First-principles data

According to DFT-r2SCAN, CsVCl6 (space group F-43m) has a cell volume of 1055 Å³, a number of atoms in the cell of 32 and a volume per atom of 32.98 Å³.
According to DFT-r2SCAN, Cu2AgAu (space group Cm) has a cell volume of 115.5 Å³, a number of formula units Z of 2 and a volume per atom of 14.44 Å³.
At the r2SCAN+rVV10 level, HgBeCrF4 (space group P4/n) shows a cell volume of 224.6 Å³ and a number of atoms in the cell of 14.
At the DFT-r2SCAN level, Ag3PdGaO4 (space group P2/m) shows a cell volume (54 atoms) of 730.6 Å³ and a volume per atom of 13.53 Å³.
According to DFT-r2SCAN, Pd4Cu5Sb (space group P-1) has a cell volume (10 atoms) of 138.6 Å³ and a volume per atom of 13.86 Å³.
According to PET-OMat-S (machine-learned potential), zirconia (space group P4_2/nmc) has a cell volume of 69.35 Å³, a number of formula units Z of 2 and a volume per atom of 11.56 Å³.
At the SevenNet-l3i5 (machine-learned potential) level, Sr2BiTaO6 (space group Pmm2) shows a cell volume of 171.1 Å³ and a number of atoms in the cell of 10.
At the r2SCAN+rVV10 level, Eu3In (space group P6_3/mmc) shows a cell volume (Z = 2) of 259.0 Å³.
At the DFT-r2SCAN level, MgMo2Ir3 (space group P4/mmm) shows a cell volume (Z = 1) of 89.04 Å³ and a volume per atom of 14.84 Å³.
According to PBE+D3, pyrochlore ytterbium titanate has a cell volume (Z = 8) of 1016 Å³.
According to DFT-r2SCAN, W2PtAl3 (space group R-3m) has a cell volume (hexagonal axes) of 263.3 Å³, a number of formula units Z of 3 and a volume per atom of 14.63 Å³.
At the DFT-r2SCAN level, ordered Sn0.4Ge0.6Te (space group R-3m) shows a cell volume (hexagonal axes) of 863.3 Å³, a number of atoms in the cell of 30 and a volume per atom of 28.78 Å³.
At the DFT-PBEsol level, Ca6Ir6Al2Ga (space group Immm) shows a cell volume (30 atoms) of 599.3 Å³.
At the DFT-PBEsol level, Co7Ni (space group Fm-3m) shows a cell volume of 331.9 Å³ and a number of formula units Z of 4.
At the rigid-ion Morse (force field) level, ordered Ba0.5Sr0.5TiO3 (space group Cm) (remark: doubtful) shows a cell volume (20 atoms) of 248.9 Å³.
At the SevenNet-l3i5+D3(BJ) (machine-learned potential) level, BaSrLa4Ca2O10 (space group I422) shows a cell volume of 586.2 Å³, a number of formula units Z of 2 and a volume per atom of 16.28 Å³.
According to PET-OMat-S (machine-learned potential), LiSbF6 (space group R-3) has a cell volume (hexagonal axes) of 342.2 Å³ and a number of formula units Z of 3.
According to DFT-r2SCAN, ThSnAs (space group P4/nmm) has a cell volume (6 atoms) of 158.7 Å³ and a volume per atom of 26.45 Å³.
According to SevenNet-l3i5 (machine-learned potential), Ti2TaMoSi4 (space group Pmm2) has a cell volume of 121.3 Å³ and a number of atoms in the cell of 8.
According to GFN1-xTB (tight binding), ordered Ge0.25Si0.75 (space group R3m) has a cell volume (hexagonal axes) of 270.3 Å³ and a number of atoms in the cell of 12.
At the DFT-PBEsol level, Ba4AuAg2 (space group C2/m) shows a cell volume of 546.4 Å³ and a number of atoms in the cell of 14.
According to DFT-r2SCAN, Li2ZnO2 (space group I4_1/acd) has a cell volume of 370.8 Å³, a number of formula units Z of 8 and a volume per atom of 9.270 Å³.
According to PET-OMat-S (machine-learned potential), cesium hydrosulfide (space group P2_1/m) has a cell volume (Z = 2) of 194.6 Å³.
At the PBE+D3(BJ) level, minrecordite (CaZnC2O6) shows a cell volume (hexagonal axes) of 327.7 Å³, a number of atoms in the cell of 30 and a volume per atom of 10.92 Å³.
At the HSE06+D3 level, PdSn2 (space group I41/acd) shows a cell volume of 986.9 Å³ and a number of atoms in the cell of 48.
At the WC level, ScZrBi (space group P4/nmm) shows a cell volume (6 atoms) of 143.0 Å³.
At the DFT-r2SCAN level, BaCo2Se4 (space group I4/m) shows a cell volume of 342.7 Å³ and a number of atoms in the cell of 14.
According to DFT-PBEsol, RbCsI2O6 (space group Pm) has a cell volume (10 atoms) of 188.2 Å³.
At the DFT-PBEsol level, Ba2BiSbO6 (space group R-3) shows a cell volume (hexagonal axes, Z = 3) of 466.8 Å³.
At the DFT-r2SCAN level, K2NaNbO4 (space group I-4) shows a cell volume (16 atoms) of 286.6 Å³.
According to DFT-PBE, YAlO3 (space group R-3c) has a cell volume (hexagonal axes, 30 atoms) of 312.0 Å³ and a volume per atom of 10.40 Å³.
According to DFT-r2SCAN, Nb3W2Tl (space group Cmcm) has a cell volume (24 atoms) of 449.3 Å³.